First-principles data

## TaRhTe4 (Pmn21)
PBE+D3(BJ) results
cell volume V: 602.7 Å³
number of formula units Z: 4
volume per atom: 25.11 Å³

## Rh3Co4Ru (Cm, #8)
PBEsol results
unit cell volume (16 atoms): 191.3 Å³

## Lu2HgS4 (Fd-3m, #227)
r2SCAN results
unit cell volume: 1361 Å³
number of atoms in the cell: 56

## YCu3Pd4O12 (Im-3, #204)
r2SCAN results
cell volume V (Z = 2): 420.0 Å³

## Zr2Co (I4/mcm)
MS-B86bl results
volume of the conventional unit cell: 219.6 Å³
number of atoms in the cell: 12

## ZrSi2O6 (C2/c, #15)
r2SCAN results
conventional cell volume (36 atoms): 462.2 Å³
volume per atom: 12.84 Å³

## RbK2ReO4 (I-4)
SCAN+rVV10 results
volume of the unit cell (Z = 2): 299.7 Å³

## CaYCu (Cmcm, #63)
r2SCAN+rVV10 results
conventional cell volume: 337.4 Å³
number of formula units Z: 4
volume per atom: 28.12 Å³

## BaAc7Sb5Te2Se (Pmmm)
r2SCAN+rVV10 results
unit cell volume: 608.5 Å³
number of atoms in the cell: 16

## Sn3C2Ge (P3m1, #156)
LDA results
conventional cell volume: 111.9 Å³
number of formula units Z: 1

## H2Sn2SOI2 (Cm, #8)
r2SCAN+rVV10 results
unit cell volume: 387.5 Å³
number of formula units Z: 2

## Pb2SSe (P4/nmm, #129)
rev-vdW-DF2 results
unit cell volume (8 atoms): 223.5 Å³

## Ga3PAsSb (C2221, #20)
HSE06 results
volume of the conventional unit cell (24 atoms): 571.8 Å³
volume per atom: 23.82 Å³

## BaCoNiP2 (I-4m2, #119)
SevenNet-l3i5 (machine-learned potential) results
unit cell volume (10 atoms): 183.2 Å³
volume per atom: 18.32 Å³

## GaGeTe (R-3m)
HSE06 results
volume of the conventional unit cell (hexagonal axes): 530.8 Å³
number of formula units Z: 6

## Sb4Al4P3As5 (Cm, #8)
PBE0 results
unit-cell volume: 851.6 Å³
number of atoms in the cell: 32